First-principles data

| Crystal | Symmetry | Case | Functional | Refractive index at 589 nm with excitons |
|---|---|---|---|---|
| AlB2N3 | P-4m2 | (001) biaxial strain, ε = +1% | HSE06+BSE | 2.194 |